Simulation summary

SrBr2 in C2/m was studied in r²SCAN, where its conventional cell volume equals 642.4 Å³, its number of atoms in the cell equals 18 and its volume per atom equals 35.69 Å³.

Within r²SCAN, Pt3Ag2 in R-3m is found to have a conventional cell volume (hexagonal axes) of 237.8 Å³ and a number of atoms in the cell of 15.

Within r2SCAN+D4, GaTeI in #14 is found to have a conventional cell volume of 427.8 Å³, a number of atoms in the cell of 12 and a volume per atom of 35.65 Å³.

Within HSE06+D3(BJ), HfSn$_2$S$_3$Se$_3$ in #156 is found to have a conventional cell volume (Z = 1) of 206.5 Å³ and a volume per atom of 22.94 Å³.

Within MS2, NiPrB in #129 is found to have a conventional cell volume of 104.0 Å³ and a number of formula units Z of 2.

Within r²SCAN, AuSbO$_4$ in #82 is found to have a conventional cell volume (12 atoms) of 182.4 Å³.

CdSnSeTe in #160 was studied in PBE, where its conventional cell volume (hexagonal axes) equals 338.3 Å³, its number of atoms in the cell equals 12 and its volume per atom equals 28.19 Å³.

CsCl-type CsAu in Pm-3m was studied in PET-OMAD-S+D3(BJ) (machine-learned potential), where its conventional cell volume equals 64.98 Å³ and its number of atoms in the cell equals 2.

Within PBEsol, VTiO$_4$ in #119 is found to have a conventional cell volume of 131.4 Å³ and a number of formula units Z of 2.

Within PBEsol, ZnSn$_2$Pb$_3$Te$_6$ in #99 is found to have a conventional cell volume (Z = 1) of 373.2 Å³.

PdRh$_2$Sb in #139 was studied in r²SCAN, where its conventional cell volume (Z = 2) equals 123.4 Å³.

Within PBE0, TlBiTe2 in R-3m is found to have a conventional cell volume (hexagonal axes, Z = 3) of 426.8 Å³ and a volume per atom of 35.57 Å³.

Within PBEsol, InCo$_2$Mn in #225 is found to have a conventional cell volume (Z = 4) of 203.8 Å³.

Within HSE06, AlGa$_2$B$_2$P$_5$ in #160 is found to have a conventional cell volume (hexagonal axes) of 502.6 Å³, a number of formula units Z of 3 and a volume per atom of 16.75 Å³.

Within PBEsol, SnRbCsIBr$_5$ in #44 is found to have a conventional cell volume of 646.1 Å³, a number of formula units Z of 2 and a volume per atom of 35.89 Å³.

Al$_2$Ag$_2$Se$_3$S in #5 was studied in r²SCAN, where its conventional cell volume equals 378.1 Å³, its number of formula units Z equals 2 and its volume per atom equals 23.63 Å³.